Computed values

PBE+U run on tetragonal Ga₁₀NiEu₂ (I4/mmm) finished: net magnetic moment = 0.00 μB per formula unit
r²SCAN+U run on Rb2Na4O3 (P-3m1) finished: net magnetic moment = 0.00 μB per formula unit
DFT (r2SCAN) run on monoclinic PdSeS (Cc) finished: net magnetic moment = 0.00 μB per formula unit
DFT (r2SCAN) run on cubic HgNi₄Sc (F4̄3m) finished: net magnetic moment = 0.00 μB per formula unit
DFT (PBEsol) run on RuSi2 (Cmce) finished: net magnetic moment = 0.00 μB per formula unit
DFT (r2SCAN) run on orthorhombic Sc₂YSe (Cmcm) finished: net magnetic moment = 0.86 μB per formula unit
DFT (r2SCAN) run on monoclinic FeLiAs₂O₇ (C2) finished: net magnetic moment = 0.00 μB per formula unit
DFT (r2SCAN) run on Fe3Ni12Ge (P4/mmm) (remark: the magnetic order is undecided) finished: net magnetic moment = 16.94 μB per formula unit
DFT (r2SCAN) run on rhombohedral TmAl₃(BO₃)₄ (thulium aluminum borate) (R32) (remark: 4f moments left out) finished: net magnetic moment = 0.00 μB per formula unit
BLYP run on rhombohedral MnAuO₂ (R3̄m) (remark: another spin order may be lower) finished: net magnetic moment = 4.0 μB per formula unit
rev-vdW-DF2 run on 3R-TaS2 (R3m) finished: net magnetic moment = 0.00 μB per formula unit
BEEF-vdW run on Fe13In3 (Amm2) (remark: another spin order may be lower) finished: net magnetic moment = 31.92 μB per formula unit